r²SCAN predicts that TiRu4Ga3 (space group I4/mmm) has a unit-cell volume (16 atoms) of 218.7 Å³ and a volume per atom of 13.67 Å³. r²SCAN predicts that Li2MgSiS4 (space group Pna21) has a conventional cell volume of 650.9 Å³, a number of formula units Z of 4 and a volume per atom of 20.34 Å³. PET-OMAD-S (machine-learned potential) predicts that V3Al4 (space group Immm) has a unit cell volume (14 atoms) of 199.5 Å³. r²SCAN predicts that FeCu3Si6N6 (space group P-31m) has a cell volume V (16 atoms) of 325.8 Å³.